As1 H1 Pu1 Rh1 (P4/nmm, No. 129) / r²SCAN / ρλ product along the least favorable axis: 64.2 ×10⁻¹⁶ Ω m²
Ca2AuO2Cl (R-3m) / SevenNet-l3i5 (machine-learned potential) / average volume per atom: 19.4 A^3/atom
Cs1 I6 Mg1 Y1 (P312, No. 149) / HSE06 / calculated band gap Eg: 4.20 eV
Cs2Ag2SeS (P21/m) / r²SCAN+rVV10 shifted to the HSE06 gap / E_onset (direct absorption, α = 1/μm): 3.25 eV / calculated absorption onset relative to the band gap: 0.29 eV / E_onset (direct absorption, α = 10/μm): 3.67 eV / α_dir(589 nm): 0.00 per μm / photovoltaic efficiency limit of a 0.5 μm film from direct optical transitions: 2.6 %
Sr4RhI3 (P2/c) / r²SCAN+rVV10 / Rh 4d PDOS per atom integrated over occupied states: 9.1 / Rh 4d-band center vs. EF (occupied states): -1.93 eV / I 5p PDOS per atom integrated over occupied states: 5.7 / I 5p-band center vs. EF (occupied states): -5.45 eV
Ba1 Ge3 Mg4 (P4/mmm, No. 123), hole transport / HSE06+SOC / Seebeck coefficient at 300 K and a carrier concentration of 1e+18 cm⁻³: 37 μV/K / Seebeck coefficient at 300 K and a carrier concentration of 1e+19 cm⁻³: 39 μV/K / Seebeck coefficient at 300 K and a carrier concentration of 1e+20 cm⁻³: 51 μV/K / Seebeck coefficient at 300 K and a carrier concentration of 1e+21 cm⁻³: 48 μV/K
Rh4SiAs3 (Pm) / r²SCAN / average Bader volume per Rh atom: 15.7 Å³ / average Bader volume per Si atom: 11.8 Å³ / average Bader volume per As atom: 15.5 Å³
Al1 Co2 In1 Mn2 Ni2 (P4̄m2, No. 115) / r²SCAN / unscreened free-carrier plasma energy ħω_p: 5.27 eV / energy of the lowest plasmon mode: 15.10 eV / αs (opaque sample): 46 % / visible light transmission (VLT) through a 10 nm film: 26 % / spectral extent of optical hyperbolicity: 0.00 eV / average imaginary part of the interband relative permittivity (800–2500 nm): 9.2
Bi5 S12 Ti2 (C2/m, No. 12) / r²SCAN / average distance from the S site to its first coordination shell: 2.666 Å
Am2 Cl6 K1 (P3̄1m, No. 162) / r²SCAN+rVV10 / abs(m_spin) on Am (SOC): 5.98 Bohr magnetons / net spin magnetic moment including spin–orbit interaction: 12.70 μB per formula unit
Al1 K1 Te2 (Immm, No. 71) / r²SCAN+D3(BJ) (remark: doubtful: it includes the strain energy of another functional's geometry) / relative energy E_rel (reference: C2/c structure): 62.20 meV/atom
Lu1 Rb1 Se3 Zn1 (Cmcm, No. 63) / r²SCAN+rVV10 / calculated direct band gap: 2.60 eV
Ge2 Se3 Si1 (P2₁/m, No. 11) / r²SCAN+rVV10 / enthalpy of formation: -0.25 eV atom⁻¹
Ag2 Ba1 F2 Sr1 Te2 (P4mm, No. 99) / r²SCAN / cell length a: 4.438 Å / length of lattice vector c: 9.722 Å / volumetric mass density: 6.365 g/cm3 / mean nearest-neighbour distance: 2.735 Å
Al1 V5 (P4/mmm, No. 123) / r²SCAN / wavenumber of the lowest-lying optical phonon at the Brillouin zone centre (negative if imaginary): 112.8 cm⁻¹
Cs3 Os1 S4 (I4/mmm, No. 139) / r²SCAN / magnetization M: 0.13 μ_B/atom
Nb1 Ti2 Zn1 (Fm3̄m, No. 225) / GGA-PBEsol / wavenumber of the lowest-lying optical phonon at the Brillouin zone centre (negative if imaginary): 175.8 cm⁻¹ / electron-phonon interaction constant lambda: 0.634 / electronic mean free path ℓ at 300 K: 2.455 nm
Ce1 La3 Na4 S8 (R3̄m, No. 166), 300 K / r²SCAN+rVV10 / phonon thermal conductivity in the a direction inside one 100 nm grain: 3.1 W/m-K / lattice thermal conductivity κL of an individual 100 nm crystallite along the b axis: 3.1 W/m-K / κL along c in a single 100 nm grain: 1.1 W/m-K
Cr1 Ga1 Mg1 O4 (P4₁22, No. 91) / r²SCAN+U / Vzz at the Mg nucleus: -0.198 ×10²¹ V/m² / Mg-site field-gradient asymmetry parameter: 0.77 / magnitude of the Mg quadrupole coupling constant: 0.954 MHz / highest nuclear quadrupole resonance frequency of magnesium: 0.262 MHz / Vzz at the Ga nucleus: -2.20 ×10²¹ V/m² / Ga-site field-gradient asymmetry parameter: 0.86
Pd1 Rh1 Si2 (Pmc2₁, No. 26) / r²SCAN / CIE L*: 72 / a*: 0.00 / b*: -4 / chroma C*: 4
Bi1 La3 O7 (Cmcm, No. 63) / r²SCAN / enthalpy of formation: -2.92 eV atom⁻¹
Ni3Sn-type La₃Al, neutral V_Al center, μ_Al at the Al-rich limit / r²SCAN / formation energy of the unrelaxed defect: 2.77 eV
Hf1 In1 Nb1 Zn1 (P4mm, No. 99) / r²SCAN / enthalpy of formation: -0.14 eV atom⁻¹
O24 Ti7 Zr5 (Pc, No. 7), Nb_Zr center, site 2a: 0 0.08 0 / r²SCAN with HSE06 band edges / zero-phonon line for hole capture in charge state 0: 4.09 eV / average vibrational quantum for hole capture by a center of charge 0: 84 meV / luminescence band maximum for radiative capture of a hole by the defect with charge 0: 3.29 eV
Cu1 Fe2 Y5 (I4/mcm, No. 140) / r²SCAN / Y 4d PDOS per atom integrated over occupied states: 2.1 / Y 4d-band center vs. EF (occupied states): -1.55 eV / Fe 3d PDOS per atom integrated over occupied states: 6.8 / Fe 3d-band center vs. EF (occupied states): -2.43 eV / Cu 3d PDOS per atom integrated over occupied states: 9.7 / Cu 3d-band center vs. EF (occupied states): -3.11 eV
Ac1 Ga1 S4 Sr1 (P2₁/m, No. 11) / r²SCAN+rVV10 / first-neighbor distance r(Ga–S): 2.24 Å / first-neighbor distance r(Ac–S): 2.96 Å / first-neighbor distance r(Sr–S): 2.97 Å
Fe1 Ni1 Pt1 V1 (I4̄m2, No. 119) / r²SCAN / CIE L*: 83 / a*: 0.00 / b*: -1 / chroma C*: 1
A15 Cr₃Ir / r²SCAN / real dielectric function ε1(633 nm): 7.1 / imaginary part of the relative permittivity at 633 nm: 34
MnAl2TiO6 (R3), -1% biaxial strain in the (0001) plane / HSE06 (remark: not the ground state) / max. atomic spin moment ms: 4.292 Bohr magnetons / elastic strain energy: 3.064 meV/atom / average of the two in-plane principal stresses (tension taken as positive): -5.242 GPa
Sc2HfIr2 (P-3m1), +1.5% uniaxial strain along [11-20] / HSE06 / wavenumber of the lowest-lying optical phonon at the Brillouin zone centre (negative if imaginary): 122.5 cm⁻¹
Bi2Ge3O9 (P63/m) / GW (G0W0 from r²SCAN) / calculated band gap Eg: 5.36 eV
Cu2 Ni1 O4 (C2/c, No. 15), 600 K / r²SCAN+U / cutoff frequency for 50% of the phonon heat transport in 100 nm grains: 83 cm⁻¹ / cutoff frequency for 90% of the phonon heat transport in 100 nm grains: 325 cm⁻¹